Fe4Pt4Ni (I4/mmm) was studied in PBEsol+SOC, where its net moment per formula unit equals 12.98 μB.
Within r²SCAN, ZrNbC2 (R-3m) is found to have a magnetic moment of 0.00 μB/formula unit.